DFT results

When Ag$_3$As$_{11}$ [Cm, monoclinic] is calculated with r²SCAN+rVV10, the cell volume is 684.0 Å³ and the number of atoms in the cell is 28. When Y$_2$CuTe [Cmcm, orthorhombic] is calculated with r²SCAN+rVV10, the unit cell volume (Z = 4) is 403.2 Å³. When LaCuGe2 [R-3m] is calculated with LDA, the volume of the conventional unit cell (hexagonal axes, 12 atoms) is 230.5 Å³ and the volume per atom is 19.21 Å³. When LaNi$_2$Ru$_3$ [P6/mmm, hexagonal] is calculated with PBEsol, the unit cell volume (Z = 1) is 93.78 Å³. When Ag$_2$In [Fd-3m, cubic] is calculated with HISS, the conventional cell volume (Z = 8) is 488.4 Å³ and the volume per atom is 20.35 Å³. We ran EAM (force field) on FeNi$_2$ [Cmcm, orthorhombic] and found that its conventional cell volume is 126.1 Å³, its number of formula units Z is 4 and its volume per atom is 10.51 Å³. We ran PBEsol on Na$_2$TlW$_2$Mo$_2$O$_{12}$ [P4$_2$/nnm, tetragonal] and found that its unit-cell volume (Z = 2) is 465.5 Å³. We ran r2SCAN on Ir$_2$ZnAl [Fm-3m, cubic] and found that its unit cell volume (Z = 4) is 215.0 Å³.